Calculated properties

Experiment gives SiC (phase not stated) a density of 3.21 g/cm³ (300 K) and a cohesive energy of 6.115 eV per atom. When carborundum [R3m] is calculated with DFT-PBE, the ρ_calc is 3.13 g/cm^3, the energy relative to competing phases is 72 meV/atom and the cohesion energy is 6.34 eV/atom.